First-principles data

CsLaCdTe3 (Cmcm) / DFT (PBE) / unit cell volume 1006 Å³ / number of atoms in the cell 24
NiTi7V7O24(PO4) (P1) / r2SCAN+U / unit cell volume 532.0 Å³ / number of formula units Z 1
Rh2InGa (P4/mmm) / r2SCAN meta-GGA / unit cell volume 59.96 Å³ / number of atoms in the cell 4
SrAuVTe3 (P2_1/m) / r2SCAN+rVV10 / unit cell volume (Z = 2) 326.4 Å³
chalcopyrite copper indium sulfide / DFT (PBE) / unit cell volume 349.9 Å³ / number of atoms in the cell 16
Ta48CrSi15 (P1) / r2SCAN meta-GGA / unit cell volume 1078 Å³ / number of atoms in the cell 64
Al5PAs4 (I-4m2) / DFT (PBEsol) / unit cell volume 448.1 Å³ / number of atoms in the cell 20
Cu4In4TeSe3S4 (P1) / B3LYP+SOC / unit cell volume 406.0 Å³ / number of formula units Z 1 / volume per atom 25.38 Å³
rock-salt sodium bromide (Fm-3m) / r2SCAN meta-GGA / unit cell volume (8 atoms) 208.2 Å³
Ca2NiPdIn4 (Amm2) / DFT (PBEsol) / unit cell volume 343.2 Å³ / number of formula units Z 2
sodium yttrium sulfide (NaYS2) (R3m) / WC / unit cell volume (hexagonal axes) 273.5 Å³ / number of atoms in the cell 12
NiCuSn2 (Pnnm) / RPBE / unit cell volume 150.4 Å³ / number of formula units Z 2